{"formula": "tetragonal lutetium digermanate", "case": "conduction electrons", "xc": "HSE06 + spin-orbit coupling", "S (900 K, doping 1e+18 cm⁻³) [μV/K]": -524, "S (900 K, doping 1e+19 cm⁻³) [μV/K]": -327, "S (900 K, doping 1e+20 cm⁻³) [μV/K]": -149}
{"formula": "Sr4Hf3ZrO12", "sg": "P-1", "case": "valence-band holes", "xc": "r2SCAN + spin-orbit coupling", "S (900 K, doping 1e+18 cm⁻³) [μV/K]": 902, "S (900 K, doping 1e+19 cm⁻³) [μV/K]": 703, "S (900 K, doping 1e+20 cm⁻³) [μV/K]": 505, "S (900 K, doping 1e+21 cm⁻³) [μV/K]": 307}
{"formula": "BaAu2(SO4)4", "sg": "C2/m", "case": "valence-band holes", "xc": "r2SCAN + spin-orbit coupling", "remark": "The holes are so heavy that they may hop rather than move in bands, which the calculation assumes", "S (900 K, doping 1e+18 cm⁻³) [μV/K]": 804, "S (900 K, doping 1e+19 cm⁻³) [μV/K]": 606, "S (900 K, doping 1e+20 cm⁻³) [μV/K]": 407, "S (900 K, doping 1e+21 cm⁻³) [μV/K]": 203}
{"formula": "Li2In2GeS6", "sg": "Cc", "case": "conduction electrons", "xc": "HSE06 + spin-orbit coupling", "S (900 K, doping 1e+18 cm⁻³) [μV/K]": -536, "S (900 K, doping 1e+19 cm⁻³) [μV/K]": -339, "S (900 K, doping 1e+20 cm⁻³) [μV/K]": -159}
{"formula": "Sr4Bi2S", "sg": "Cmce", "case": "holes", "xc": "r2SCAN + spin-orbit coupling", "remark": "The undoped crystal's own electrons and holes change the coefficient by 10 μV/K or more up to 10¹⁸ per cm³ at 900 K, and the second set's often at heavier doping and lower temperature too. Those values hang on the gap, and on giving electrons and holes the same relaxation time. r2SCAN usually makes a gap too narrow. HSE06 gives these bands a gap of 0.62 eV", "S (900 K, doping 1e+18 cm⁻³) [μV/K]": 161, "S (900 K, doping 1e+19 cm⁻³) [μV/K]": 392, "S (900 K, doping 1e+20 cm⁻³) [μV/K]": 222, "S (900 K, doping 1e+21 cm⁻³) [μV/K]": 80}
{"formula": "BiTiNbO6", "sg": "P1", "case": "conduction electrons", "xc": "r2SCAN + spin-orbit coupling", "S (900 K, doping 1e+18 cm⁻³) [μV/K]": -732, "S (900 K, doping 1e+19 cm⁻³) [μV/K]": -534, "S (900 K, doping 1e+20 cm⁻³) [μV/K]": -338, "S (900 K, doping 1e+21 cm⁻³) [μV/K]": -149}
{"formula": "ZnInAlF6", "sg": "Imma", "case": "conduction electrons", "xc": "r2SCAN + spin-orbit coupling", "S (900 K, doping 1e+18 cm⁻³) [μV/K]": -747, "S (900 K, doping 1e+19 cm⁻³) [μV/K]": -549, "S (900 K, doping 1e+20 cm⁻³) [μV/K]": -351, "S (900 K, doping 1e+21 cm⁻³) [μV/K]": -158}
{"formula": "CsClO3", "sg": "R3m", "case": "holes", "xc": "r2SCAN + spin-orbit coupling", "S (900 K, doping 1e+18 cm⁻³) [μV/K]": 808, "S (900 K, doping 1e+19 cm⁻³) [μV/K]": 610, "S (900 K, doping 1e+20 cm⁻³) [μV/K]": 412, "S (900 K, doping 1e+21 cm⁻³) [μV/K]": 216}
{"formula": "MgIn2GeN4", "sg": "I-42m", "case": "electrons", "xc": "r2SCAN + spin-orbit coupling", "S (900 K, doping 1e+18 cm⁻³) [μV/K]": -397, "S (900 K, doping 1e+19 cm⁻³) [μV/K]": -209, "S (900 K, doping 1e+20 cm⁻³) [μV/K]": -75}
{"formula": "Se2S", "sg": "P21", "case": "holes", "xc": "r2SCAN + spin-orbit coupling", "S (900 K, doping 1e+18 cm⁻³) [μV/K]": 695, "S (900 K, doping 1e+19 cm⁻³) [μV/K]": 498, "S (900 K, doping 1e+20 cm⁻³) [μV/K]": 308, "S (900 K, doping 1e+21 cm⁻³) [μV/K]": 152}
{"formula": "Lu2ZrO5", "sg": "Cmcm", "case": "conduction electrons", "xc": "r2SCAN + spin-orbit coupling", "S (900 K, doping 1e+18 cm⁻³) [μV/K]": -576, "S (900 K, doping 1e+19 cm⁻³) [μV/K]": -380, "S (900 K, doping 1e+20 cm⁻³) [μV/K]": -204, "S (900 K, doping 1e+21 cm⁻³) [μV/K]": -115}
{"formula": "Bi2MoO6", "sg": "Pca21", "case": "holes", "xc": "HSE06 + spin-orbit coupling", "S (900 K, doping 1e+18 cm⁻³) [μV/K]": 799, "S (900 K, doping 1e+19 cm⁻³) [μV/K]": 601, "S (900 K, doping 1e+20 cm⁻³) [μV/K]": 403, "S (900 K, doping 1e+21 cm⁻³) [μV/K]": 209}
{"formula": "K2Na(NH2)3", "sg": "P42/m", "case": "conduction electrons", "xc": "r2SCAN + spin-orbit coupling", "S (900 K, doping 1e+18 cm⁻³) [μV/K]": -546, "S (900 K, doping 1e+19 cm⁻³) [μV/K]": -349, "S (900 K, doping 1e+20 cm⁻³) [μV/K]": -166}
{"formula": "GaTe (gallium monotelluride)", "sg": "R3m", "case": "valence-band holes", "xc": "r2SCAN + spin-orbit coupling", "remark": "The undoped crystal's own electrons and holes change the coefficient by 10 μV/K or more up to 10¹⁸ per cm³ at 600 K and up to 10¹⁹ at 900 K, and the second set's often at heavier doping and lower temperature too. Those values hang on the gap, and on giving electrons and holes the same relaxation time. r2SCAN usually makes a gap too narrow. HSE06 gives these bands a gap of 0.87 eV", "S (900 K, doping 1e+18 cm⁻³) [μV/K]": 70, "S (900 K, doping 1e+19 cm⁻³) [μV/K]": 292, "S (900 K, doping 1e+20 cm⁻³) [μV/K]": 146}
{"formula": "InAlSb2", "sg": "I-42d", "case": "conduction electrons", "xc": "r2SCAN + spin-orbit coupling", "remark": "The undoped crystal's own electrons and holes change the coefficient by 10 μV/K or more up to 10¹⁸ per cm³ at 900 K, and the second set's often at heavier doping and lower temperature too. Those values hang on the gap, and on giving electrons and holes the same relaxation time. r2SCAN usually makes a gap too narrow. HSE06 gives these bands a gap of 1.15 eV", "S (900 K, doping 1e+18 cm⁻³) [μV/K]": -591, "S (900 K, doping 1e+19 cm⁻³) [μV/K]": -409, "S (900 K, doping 1e+20 cm⁻³) [μV/K]": -232, "S (900 K, doping 1e+21 cm⁻³) [μV/K]": -106}
{"formula": "Ag3Hg2In3Te8", "sg": "P-4", "case": "conduction electrons", "xc": "HSE06 + spin-orbit coupling", "S (900 K, doping 1e+18 cm⁻³) [μV/K]": -248, "S (900 K, doping 1e+19 cm⁻³) [μV/K]": -143}
{"formula": "Ba3Bi2O6", "sg": "P-1", "case": "holes", "xc": "r2SCAN + spin-orbit coupling", "remark": "The holes are so heavy that they may hop rather than move in bands, which the calculation assumes", "S (900 K, doping 1e+18 cm⁻³) [μV/K]": 751, "S (900 K, doping 1e+19 cm⁻³) [μV/K]": 552, "S (900 K, doping 1e+20 cm⁻³) [μV/K]": 354, "S (900 K, doping 1e+21 cm⁻³) [μV/K]": 157}
{"formula": "YOF", "sg": "Pnma", "case": "electrons", "xc": "r2SCAN + spin-orbit coupling", "S (900 K, doping 1e+18 cm⁻³) [μV/K]": -722, "S (900 K, doping 1e+19 cm⁻³) [μV/K]": -525, "S (900 K, doping 1e+20 cm⁻³) [μV/K]": -340, "S (900 K, doping 1e+21 cm⁻³) [μV/K]": -199}
{"formula": "Ag2CdSnSe2S2", "sg": "Fmm2", "case": "conduction electrons", "xc": "HSE06 + spin-orbit coupling", "S (900 K, doping 1e+18 cm⁻³) [μV/K]": -383, "S (900 K, doping 1e+19 cm⁻³) [μV/K]": -202, "S (900 K, doping 1e+20 cm⁻³) [μV/K]": -74}
{"formula": "SrIn2P2", "sg": "R-3m", "case": "holes", "xc": "HSE06 + spin-orbit coupling", "S (900 K, doping 1e+18 cm⁻³) [μV/K]": 482, "S (900 K, doping 1e+19 cm⁻³) [μV/K]": 290, "S (900 K, doping 1e+20 cm⁻³) [μV/K]": 124}
{"formula": "Ca2Pd(PO4)2", "sg": "C2/m", "case": "conduction electrons", "xc": "r2SCAN + spin-orbit coupling", "S (900 K, doping 1e+18 cm⁻³) [μV/K]": -785, "S (900 K, doping 1e+19 cm⁻³) [μV/K]": -587, "S (900 K, doping 1e+20 cm⁻³) [μV/K]": -388, "S (900 K, doping 1e+21 cm⁻³) [μV/K]": -182}
{"formula": "ZnInAlSe4", "sg": "I-4", "case": "holes", "xc": "r2SCAN + spin-orbit coupling", "S (900 K, doping 1e+18 cm⁻³) [μV/K]": 755, "S (900 K, doping 1e+19 cm⁻³) [μV/K]": 557, "S (900 K, doping 1e+20 cm⁻³) [μV/K]": 363, "S (900 K, doping 1e+21 cm⁻³) [μV/K]": 185}
{"formula": "Ba2HfSe2S2", "sg": "I4/mmm", "case": "conduction electrons", "xc": "r2SCAN + spin-orbit coupling", "remark": "The undoped crystal's own electrons and holes change the coefficient by 10 μV/K or more up to 10¹⁸ per cm³ at 900 K, and the second set's often at heavier doping and lower temperature too. Those values hang on the gap, and on giving electrons and holes the same relaxation time. r2SCAN usually makes a gap too narrow. HSE06 gives these bands a gap of 1.27 eV", "S (900 K, doping 1e+18 cm⁻³) [μV/K]": -466, "S (900 K, doping 1e+19 cm⁻³) [μV/K]": -344, "S (900 K, doping 1e+20 cm⁻³) [μV/K]": -150}
{"formula": "NaLaMgWO6", "sg": "C2/m", "case": "holes", "xc": "HSE06 + spin-orbit coupling", "S (900 K, doping 1e+18 cm⁻³) [μV/K]": 851, "S (900 K, doping 1e+19 cm⁻³) [μV/K]": 652, "S (900 K, doping 1e+20 cm⁻³) [μV/K]": 454, "S (900 K, doping 1e+21 cm⁻³) [μV/K]": 258}